{"compound": "MnPd4Au", "space_group": "P-1", "method": "r2SCAN", "total spin moment [μB per formula unit]": 0.00}